Computed values

crystal; functional; remark; vibrational contribution to the thermal conductivity at room temperature [W m⁻¹ K⁻¹]
amorphous Co61B34W5; r2SCAN; "a learned potential made the glass; this method failed its lab check"; 0.79